Computed values

r2SCAN+U run on Ca(VO)2(PO4)2·4H2O in P1, No. 1 finished: elastic stiffness constant C11 = 200 GPa, elastic stiffness constant C12 = 33.9 GPa, elastic stiffness constant C13 = 49.1 GPa, elastic stiffness constant C22 = 209 GPa, elastic stiffness constant C23 = 40.7 GPa, elastic stiffness constant C33 = 110 GPa
r2SCAN meta-GGA run on ScCrPd4Ga2 in P4/mmm, No. 123 finished: elastic stiffness constant C11 = 169 GPa, elastic stiffness constant C12 = 141 GPa, elastic stiffness constant C13 = 128 GPa, elastic stiffness constant C33 = 194 GPa, elastic stiffness constant C44 = 74.4 GPa, elastic stiffness constant C66 = 75.2 GPa